First-principles data

When SrMg₅Al₂ (Immm) is calculated with r²SCAN, the resistivity times mean free path along worst axis is 18.7 ×10⁻¹⁶ Ω m².
When Pd₄PtSn (Cmmm) is calculated with r²SCAN, the resistivity times mean free path along worst axis is 23.5 ×10⁻¹⁶ Ω m².
When YAuGeTe₃ (Cmcm) is calculated with r²SCAN+rVV10, the resistivity times mean free path along worst axis is 159 ×10⁻¹⁶ Ω m².
When Ag₃In₄ (P6/mmm) is calculated with r²SCAN, the resistivity times mean free path along worst axis is 12.2 ×10⁻¹⁶ Ω m².
When YNi₅P₂ (Immm) is calculated with r²SCAN, the resistivity times mean free path along worst axis is 17.1 ×10⁻¹⁶ Ω m² and the spin polarisation of current is 36 %.
When La₂Cu₂Au₃ (Cmcm) is calculated with r²SCAN, the resistivity times mean free path along worst axis is 23.2 ×10⁻¹⁶ Ω m².
We ran r²SCAN on Y3Ni2Rh7 (R-3m) and found that its resistivity times mean free path along worst axis is 15.3 ×10⁻¹⁶ Ω m².
We ran r²SCAN on Sc₁₁Rh₄Al₉ (Cmmm) and found that its resistivity times mean free path along worst axis is 60.9 ×10⁻¹⁶ Ω m².